We ran HISS on tetragonal Pt2Ru4NbTa in I4/mmm and found that its conventional cell volume is 231.0 Å³ and its number of formula units Z is 2.
We ran r2SCAN meta-GGA on Ba2PrOsO6 in C2/m and found that its volume of the unit cell (Z = 2) is 313.6 Å³ and its volume per atom is 15.68 Å³.
We ran PET-MAD-S 1.6 (machine-learned potential) on RuIr in R-3m and found that its unit cell volume (hexagonal axes, Z = 3) is 83.42 Å³.
When TiSiO4 in Cmmm is calculated with DFT (PBE), the volume of the conventional unit cell (Z = 2) is 112.2 Å³.
When tetragonal La5SbTe4 in I4/mmm is calculated with r²SCAN+rVV10, the volume of the conventional unit cell (20 atoms) is 678.6 Å³.
We ran r2SCAN meta-GGA on tetragonal SrHN in I4mm and found that its unit cell volume is 86.21 Å³, its number of formula units Z is 2 and its volume per atom is 14.37 Å³.
When Ni2Cu8Al in I4/mmm is calculated with r2SCAN meta-GGA, the unit cell volume is 251.0 Å³ and the number of atoms in the cell is 22.
We ran HSEsol on C49 HfSi2 and found that its cell volume V (12 atoms) is 190.3 Å³.
When hexagonal PbCuTb in P63mc is calculated with r2SCAN meta-GGA, the unit-cell volume is 134.5 Å³ and the number of formula units Z is 2.
When GeSi7 in Pm is calculated with MS-B86bl, the unit cell volume is 164.8 Å³, the number of atoms in the cell is 8 and the volume per atom is 20.60 Å³.
We ran PET-OMATPES (a learned potential that was trained on r²SCAN), at its own relaxed structure and not DFT's on claudetite (As2O3) in P21/c and found that its unit cell volume is 318.0 Å³, its number of atoms in the cell is 20 and its volume per atom is 15.90 Å³.
When NiCu5 in P2/m is calculated with EAM (force field), the conventional cell volume (Z = 1) is 70.09 Å³.
We ran DFT (PBEsol) on orthorhombic OsPSb in Pmn21 and found that its unit-cell volume (Z = 2) is 106.8 Å³.
When α-Zr in P63/mmc is calculated with DFT (PBEsol), the volume of the conventional unit cell is 44.91 Å³, the number of atoms in the cell is 2 and the volume per atom is 22.46 Å³.
We ran DFT-LDA on trigonal Ca2SeF2 in P-3m1 and found that its unit cell volume is 87.59 Å³ and its number of formula units Z is 1.
When tetragonal Ta2YSi2 in I4/mmm is calculated with r2SCAN meta-GGA, the unit-cell volume is 186.8 Å³ and the number of atoms in the cell is 10.
When tetragonal CuS in P42/mmc is calculated with MACE-MPA-0 (machine-learned potential), the volume of the unit cell is 72.11 Å³ and the number of atoms in the cell is 4.
We ran r2SCAN meta-GGA on hexagonal HgAuNa in P-6m2 and found that its conventional cell volume (Z = 1) is 66.54 Å³.
When orthorhombic NbWSi4 in Cmme is calculated with DFT (PBEsol), the volume of the conventional unit cell (Z = 4) is 332.8 Å³.
When orthorhombic AlO in Imm2 is calculated with MACE-MPA-0 (machine-learned potential), the unit-cell volume (8 atoms) is 115.6 Å³.
When hexagonal Ta3N in P-6m2 is calculated with DFT (PBEsol), the unit cell volume (Z = 1) is 58.01 Å³.
We ran r²SCAN+U on trigonal IrCoCuO6 in P31c and found that its volume of the unit cell (Z = 2) is 176.4 Å³ and its volume per atom is 9.800 Å³.
We ran r2SCAN meta-GGA on orthorhombic AlLaSr in Cmcm and found that its conventional cell volume is 466.3 Å³, its number of formula units Z is 4 and its volume per atom is 38.86 Å³.
We ran DFT (PBEsol) on orthorhombic RhGe in Pnma and found that its volume of the conventional unit cell is 118.5 Å³ and its number of atoms in the cell is 8.